Simulation summary

According to r2SCAN meta-GGA, LaPt2GaAl [P4/nmm] (remark: elastically unstable) has an elastic constant C11 of 174 GPa, an elastic constant C12 of 79.8 GPa, an elastic constant C13 of 116 GPa, an elastic constant C33 of 162 GPa, an elastic constant C44 of 33.5 GPa and an elastic constant C66 of -6.1 GPa.
According to r²SCAN+U, Zn2Mn3O8 [Pmn21] has an elastic constant C44 of 29.2 GPa, an elastic constant C55 of 41.5 GPa and an elastic constant C66 of 109 GPa.
According to r²SCAN+rVV10, Sr2PdCuSb2 [P-6m2] has an elastic constant C11 of 127 GPa, an elastic constant C12 of 66.3 GPa, an elastic constant C13 of 26.5 GPa, an elastic constant C33 of 76.3 GPa and an elastic constant C44 of 29.6 GPa.
At the r2SCAN meta-GGA level, Y2FeNi3P4 [P-4m2] shows an elastic constant C11 of 209 GPa, an elastic constant C12 of 99.3 GPa, an elastic constant C13 of 103 GPa, an elastic constant C33 of 242 GPa, an elastic constant C44 of 85.6 GPa and an elastic constant C66 of 58.4 GPa.
According to r²SCAN+U, Li2CrF6 [P21/c] has an elastic constant C46 of 1.6 GPa.
According to r2SCAN meta-GGA, BaIrGa3 [Imma] has an elastic constant C44 of 27.1 GPa, an elastic constant C55 of 95.1 GPa and an elastic constant C66 of 38.7 GPa.
At the r²SCAN+rVV10 level, C15H11NO [P-1] shows an elastic constant C11 of 17.6 GPa, an elastic constant C12 of 6.3 GPa, an elastic constant C13 of 9.0 GPa, an elastic constant C22 of 37.0 GPa, an elastic constant C23 of 6.0 GPa and an elastic constant C33 of 26.7 GPa.
At the r2SCAN meta-GGA level, CaPtGaSn [Cmc21] shows an elastic constant C11 of 161 GPa, an elastic constant C12 of 49.7 GPa, an elastic constant C13 of 86.7 GPa, an elastic constant C22 of 107 GPa, an elastic constant C23 of 29.9 GPa and an elastic constant C33 of 111 GPa.
At the r²SCAN+U+rVV10 level, C2H14F2Fe2N2O10S2 [P-1] shows an elastic constant C11 of 53.0 GPa, an elastic constant C12 of 27.2 GPa, an elastic constant C13 of 23.9 GPa, an elastic constant C22 of 91.8 GPa, an elastic constant C23 of 29.0 GPa and an elastic constant C33 of 62.8 GPa.
According to r2SCAN meta-GGA, Sc4RhIn12 [Im-3m] has an elastic constant C11 of 122 GPa, an elastic constant C12 of 48.0 GPa and an elastic constant C44 of 28.1 GPa.
According to r2SCAN meta-GGA, ScTaB3 [Cmcm] has an elastic constant C11 of 443 GPa, an elastic constant C12 of 118 GPa, an elastic constant C13 of 118 GPa, an elastic constant C22 of 553 GPa, an elastic constant C23 of 72.0 GPa and an elastic constant C33 of 564 GPa.
According to r²SCAN+rVV10, YSbTe [Pnma] has an elastic constant C44 of 39.8 GPa, an elastic constant C55 of 38.7 GPa and an elastic constant C66 of 64.7 GPa.
According to r²SCAN+rVV10, VSbF10 [P-1] has an elastic constant C45 of -0.4 GPa, an elastic constant C46 of -1.4 GPa and an elastic constant C56 of -1.1 GPa.
At the r2SCAN meta-GGA level, HfTiSi2As2 [P4mm] shows an elastic constant C11 of 261 GPa, an elastic constant C12 of 71.8 GPa, an elastic constant C13 of 64.9 GPa, an elastic constant C33 of 263 GPa, an elastic constant C44 of 74.5 GPa and an elastic constant C66 of 135 GPa.
According to r2SCAN meta-GGA, Zr2Ru5AlB2 [P4/mbm] has an elastic constant C11 of 400 GPa, an elastic constant C12 of 181 GPa, an elastic constant C13 of 143 GPa, an elastic constant C33 of 438 GPa, an elastic constant C44 of 119 GPa and an elastic constant C66 of 137 GPa.
According to r2SCAN meta-GGA, Sr3Au4 [Immm] has an elastic constant C11 of 61.8 GPa, an elastic constant C12 of 38.6 GPa, an elastic constant C13 of 27.0 GPa, an elastic constant C22 of 76.5 GPa, an elastic constant C23 of 43.3 GPa and an elastic constant C33 of 85.9 GPa.
According to r2SCAN meta-GGA, La3Cu4In2 [C2/m] has an elastic constant C11 of 76.4 GPa, an elastic constant C12 of 61.2 GPa, an elastic constant C13 of 49.4 GPa, an elastic constant C22 of 108 GPa, an elastic constant C23 of 51.9 GPa and an elastic constant C33 of 90.4 GPa.
At the r2SCAN meta-GGA level, V4WAl [Cmmm] shows an elastic constant C11 of 312 GPa, an elastic constant C12 of 123 GPa, an elastic constant C13 of 112 GPa, an elastic constant C22 of 268 GPa, an elastic constant C23 of 118 GPa and an elastic constant C33 of 310 GPa.
At the r2SCAN meta-GGA level, Ba7In2Se6F8 [C2/m] shows an elastic constant C11 of 72.1 GPa, an elastic constant C12 of 29.5 GPa, an elastic constant C13 of 24.0 GPa, an elastic constant C22 of 89.1 GPa, an elastic constant C23 of 26.9 GPa and an elastic constant C33 of 62.1 GPa.
According to r2SCAN meta-GGA, Sc6ZrSn [P4/mmm] has an elastic constant C11 of 109 GPa, an elastic constant C12 of 30.4 GPa, an elastic constant C13 of 49.6 GPa, an elastic constant C33 of 88.1 GPa, an elastic constant C44 of 52.3 GPa and an elastic constant C66 of 10.4 GPa.
According to r2SCAN meta-GGA, BiCuS2 [Pm] has an elastic constant C46 of 9.0 GPa.
At the r2SCAN meta-GGA level, Ti3SiN [Cmcm] shows an elastic constant C11 of 286 GPa, an elastic constant C12 of 142 GPa, an elastic constant C13 of 125 GPa, an elastic constant C22 of 271 GPa, an elastic constant C23 of 116 GPa and an elastic constant C33 of 384 GPa.
At the r2SCAN meta-GGA level, LaPt4Au [F-43m] shows an elastic constant C11 of 246 GPa, an elastic constant C12 of 141 GPa and an elastic constant C44 of 76.7 GPa.
At the r2SCAN meta-GGA level, HfOSe [P213] shows an elastic constant C11 of 215 GPa, an elastic constant C12 of 104 GPa and an elastic constant C44 of 65.3 GPa.
According to r²SCAN+rVV10, Fe2Te [P-3m1] has an elastic constant C11 of 125 GPa, an elastic constant C12 of 47.0 GPa, an elastic constant C13 of 11.2 GPa, an elastic constant C33 of 46.6 GPa, an elastic constant C44 of 12.7 GPa and an elastic constant C14 of 6.9 GPa.
At the r²SCAN+rVV10 level, NbMo2Se2S4 [R3m] shows an elastic constant C11 of 198 GPa, an elastic constant C12 of 61.5 GPa, an elastic constant C13 of 10.8 GPa, an elastic constant C33 of 49.3 GPa, an elastic constant C44 of 13.1 GPa and an elastic constant C14 of 1.1 GPa.
At the r2SCAN meta-GGA level, Ru3Se8 [R-3] shows an elastic constant C15 of -1.3 GPa.
According to r²SCAN+rVV10, CmAs [Fm-3m] has an elastic constant C11 of 191 GPa, an elastic constant C12 of 19.9 GPa and an elastic constant C44 of 37.3 GPa.
At the r2SCAN meta-GGA level, Zn2Ge3O8 [C2/m] shows an elastic constant C44 of 92.0 GPa, an elastic constant C55 of 67.4 GPa, an elastic constant C66 of 11.1 GPa, an elastic constant C15 of 20.3 GPa, an elastic constant C25 of -10.0 GPa and an elastic constant C35 of -52.5 GPa.
At the r2SCAN meta-GGA level, CaCuW2O8 [P-1] shows an elastic constant C44 of 45.5 GPa, an elastic constant C55 of 62.7 GPa, an elastic constant C66 of 60.5 GPa, an elastic constant C14 of -13.0 GPa, an elastic constant C15 of -10.6 GPa and an elastic constant C16 of 0.5 GPa.
According to r2SCAN meta-GGA, Ir2PtGe4 [C2/m] has an elastic constant C46 of -5.5 GPa.
At the r2SCAN meta-GGA level, Lu2ReC2 [Pnma] shows an elastic constant C11 of 281 GPa, an elastic constant C12 of 54.4 GPa, an elastic constant C13 of 85.1 GPa, an elastic constant C22 of 310 GPa, an elastic constant C23 of 65.7 GPa and an elastic constant C33 of 268 GPa.